Simulation summary

NaClF₄ (space group I-4m2, No. 119) / r²SCAN / electron mass (in the ab plane) 1.5 m_e / electron mass (along c) 6.7 m_e
C₁₀H₂₀I₂N₂O₂Si₂ (space group P2₁/c, No. 14) / r²SCAN+rVV10 / electron mass (along b) 7.2 m_e
C₁₁H₁₁ClN₄O₂ (space group Cc, No. 9) / r²SCAN+rVV10 / electron mass (along b) 1.2 m_e / electron mass (at 8° from the normal to the bc plane) 4.0 m_e / electron mass (at 8° from c) 19 m_e
TlMnRuO₆ (space group P312, No. 149) / r²SCAN / electron mass (in the ab plane) 1.2 m_e / electron mass (along c) 1.4 m_e
Ca₆Si₂O (space group P2₁/c, No. 14) / r²SCAN / electron mass (normal to the ab plane) 0.33 m_e / electron mass (along a) 0.62 m_e / electron mass (along b) 0.65 m_e
Cs₃BaCd₂Cl₉ (space group P-3m1, No. 164) / r²SCAN+rVV10 / electron mass (in the ab plane) 0.36 m_e / electron mass (along c) 0.62 m_e
Cs₃Pb₂NpS₆ (space group C2/m, No. 12) / r²SCAN+rVV10 / electron mass (at 6° from [10−1]) 6.7 m_e / electron mass (at 12° from [101]) 12 m_e / electron mass (along b) 14 m_e
lithium astatide (space group P6₃mc, No. 186) / r²SCAN+rVV10 / electron mass (in the ab plane) 0.27 m_e / electron mass (along c) 0.26 m_e
CsNaPtCl6 (space group P312) / r²SCAN+rVV10 / electron mass (in the ab plane) 8.2 m_e / electron mass (along c) 7.0 m_e
TlTaSBr₄ (space group C2, No. 5) / r²SCAN+rVV10 / electron mass (along c) 0.56 m_e / electron mass (along b) 5.0 m_e / electron mass (normal to the bc plane) 15 m_e
Si2HI (space group P21) / r²SCAN+rVV10 / electron mass (along b) 0.12 m_e / electron mass (along a) 1.2 m_e / electron mass (normal to the ab plane) 17 m_e
PdPtS₄ (space group C2/m, No. 12) / r²SCAN+rVV10 / electron mass (normal to the ab plane) 0.33 m_e / electron mass (along b) 0.84 m_e / electron mass (along a) 0.85 m_e
Na₃Sc₃PaSe₈ (space group R-3m, No. 166) / r²SCAN+rVV10 / electron mass (in the ab plane) 0.78 m_e / electron mass (along c) 1.2 m_e
K2NaGaO3 (space group Cmme) / r²SCAN / electron mass (along a) 0.36 m_e / electron mass (along b) 0.40 m_e / electron mass (along c) 0.42 m_e
CsV₃O(PO₄)(P₂O₇)₂ (space group Cm, No. 8) / r²SCAN+U / electron mass (at 5° from c) 4.3 m_e / electron mass (along b) 6.3 m_e / electron mass (at 5° from the normal to the bc plane) 11 m_e
Ba₅SrO₆ (space group C2/m, No. 12) / r²SCAN / electron mass (at 35° from the normal to the ab plane) 0.50 m_e / electron mass (along b) 0.51 m_e / electron mass (at 35° from a) 0.56 m_e